First-principles data

HfNbCN in R3m was studied in MACE-MPA-0 (machine-learned potential), where its unit-cell volume (hexagonal axes, 12 atoms) equals 138.3 Å³.
FeTaY in P4/nmm was studied in r2SCAN meta-GGA, where its volume of the conventional unit cell equals 121.2 Å³ and its number of formula units Z equals 2.
IrNiTi6 in Pm-3 was studied in DFT (PBEsol), where its volume of the conventional unit cell (8 atoms) equals 118.8 Å³.
La2SbN in P4/nmm was studied in r2SCAN+rVV10, where its cell volume equals 214.6 Å³, its number of atoms in the cell equals 8 and its volume per atom equals 26.82 Å³.
scheelite-type BaWO4 in I41/a was studied in r2SCAN meta-GGA, where its volume of the unit cell equals 403.9 Å³ and its number of atoms in the cell equals 24.
Within r2SCAN meta-GGA, Be2H6Mg in C2/c is found to have a unit cell volume of 311.8 Å³ and a number of formula units Z of 4.
Within DFT (PBEsol), Sr2CdSi2O7 in P-421m is found to have a cell volume of 354.2 Å³, a number of atoms in the cell of 24 and a volume per atom of 14.76 Å³.
ordered CaGeTe1.5Se0.5 in Pm was studied in r2SCAN meta-GGA, where its volume of the unit cell equals 229.4 Å³ and its number of atoms in the cell equals 8.
Al4As3InSb2 in Imm2 was studied in MACE-MPA-0 (machine-learned potential), where its unit-cell volume equals 540.7 Å³ and its number of formula units Z equals 2.
Within WC, dinickel germanide in P6_3/mmc is found to have a unit cell volume (6 atoms) of 69.31 Å³ and a volume per atom of 11.55 Å³.
MoNbSi4TiV in Pmm2 was studied in DFT-LDA, where its volume of the conventional unit cell (Z = 1) equals 113.4 Å³.
Y2PtS in Cmcm was studied in r2SCAN meta-GGA, where its unit-cell volume (Z = 4) equals 351.8 Å³.
BrF2K3 in Immm was studied in r2SCAN+rVV10, where its volume of the unit cell equals 294.9 Å³, its number of formula units Z equals 2 and its volume per atom equals 24.58 Å³.
Within HSEsol, GaNZr2 in R-3m is found to have a unit cell volume (hexagonal axes, 12 atoms) of 187.4 Å³.
Within DFT (PBEsol), AlAs5Ga2In2 in R3m is found to have a cell volume (hexagonal axes) of 747.5 Å³ and a number of formula units Z of 3.
Pb3Se3SnTe in P4mm was studied in DFT (PBEsol), where its unit cell volume (Z = 1) equals 233.4 Å³ and its volume per atom equals 29.18 Å³.